Calculated properties

r2SCAN meta-GGA predicts that rhombohedral GaZnAsS (R3m, No. 160) (remark: signs depend on the cell's orientation) has a lattice-mediated part of the Pockels coefficient r33 of -0.67 pm/V, a lattice-mediated part of the Pockels coefficient r22 of 0.26 pm/V, a lattice-mediated part of the Pockels coefficient r51 of -0.06 pm/V and a lattice-mediated part of the Pockels coefficient r13 of -0.07 pm/V.

r2SCAN meta-GGA gives Li2VO2(PO4) (Pna21) (remark: signs depend on the cell's orientation) a lattice-mediated part of the Pockels coefficient r42 of 1.20 pm/V, a lattice-mediated part of the Pockels coefficient r23 of 0.90 pm/V, a lattice-mediated part of the Pockels coefficient r13 of -0.92 pm/V, a lattice-mediated part of the Pockels coefficient r51 of -0.92 pm/V and a lattice-mediated part of the Pockels coefficient r33 of 1.07 pm/V.

r2SCAN meta-GGA gives orthorhombic calcium tartrate (CaH4C4O6) (C222_1, No. 20) (remark: signs depend on the cell's orientation) a lattice-mediated part of the Pockels coefficient r41 of 0.61 pm/V, a lattice-mediated part of the Pockels coefficient r63 of -0.19 pm/V and a lattice-mediated part of the Pockels coefficient r52 of -0.37 pm/V.

r2SCAN meta-GGA predicts that PbGe4O9 (C2) (remark: signs depend on the cell's orientation) has a lattice-mediated part of the Pockels coefficient r22 of -4.48 pm/V, a lattice-mediated part of the Pockels coefficient r61 of -3.35 pm/V, a lattice-mediated part of the Pockels coefficient r12 of -2.73 pm/V, a lattice-mediated part of the Pockels coefficient r63 of -1.32 pm/V, a lattice-mediated part of the Pockels coefficient r52 of -1.31 pm/V and a lattice-mediated part of the Pockels coefficient r41 of -0.96 pm/V.

r²SCAN and r²SCAN+rVV10 gives tetragonal ZnCd2MgSe4 (I-4, No. 82) (remark: signs depend on the cell's orientation) a lattice-mediated part of the Pockels coefficient r63 of 0.71 pm/V, a lattice-mediated part of the Pockels coefficient r41 of 0.38 pm/V, a lattice-mediated part of the Pockels coefficient r51 of 0.04 pm/V and a lattice-mediated part of the Pockels coefficient r13 of 0.02 pm/V.

r2SCAN meta-GGA predicts that hexagonal SnBaGe3O9 (P-6c2, No. 188) (remark: signs depend on the cell's orientation) has a lattice-mediated part of the Pockels coefficient r22 of -0.67 pm/V.

r2SCAN meta-GGA predicts that rhombohedral Zr5Sc2O13 (R3, No. 146) (remark: signs depend on the cell's orientation) has a lattice-mediated part of the Pockels coefficient r13 of 0.84 pm/V, a lattice-mediated part of the Pockels coefficient r33 of 0.40 pm/V, a lattice-mediated part of the Pockels coefficient r51 of 0.14 pm/V, a lattice-mediated part of the Pockels coefficient r22 of -0.11 pm/V, a lattice-mediated part of the Pockels coefficient r11 of -0.11 pm/V and a lattice-mediated part of the Pockels coefficient r41 of 0.03 pm/V.

r2SCAN meta-GGA gives tetragonal BeHg3S4 (I-42m, No. 121) (remark: signs depend on the cell's orientation) a lattice-mediated part of the Pockels coefficient r41 of 8.52 pm/V and a lattice-mediated part of the Pockels coefficient r63 of 8.41 pm/V.

r²SCAN and r²SCAN+rVV10 predicts that orthorhombic Sb3AsS6 (Pmc2_1, No. 26) (remark: signs depend on the cell's orientation) has a lattice-mediated part of the Pockels coefficient r51 of -32.9 pm/V, a lattice-mediated part of the Pockels coefficient r42 of 5.68 pm/V, a lattice-mediated part of the Pockels coefficient r23 of 0.64 pm/V, a lattice-mediated part of the Pockels coefficient r33 of 0.49 pm/V and a lattice-mediated part of the Pockels coefficient r13 of 1.02 pm/V.

r2SCAN meta-GGA predicts that hexagonal AlCdLa3S7 (P6_3, No. 173) (remark: signs depend on the cell's orientation) has a lattice-mediated part of the Pockels coefficient r13 of -2.17 pm/V, a lattice-mediated part of the Pockels coefficient r51 of -0.31 pm/V, a lattice-mediated part of the Pockels coefficient r41 of -0.07 pm/V and a lattice-mediated part of the Pockels coefficient r33 of -0.12 pm/V.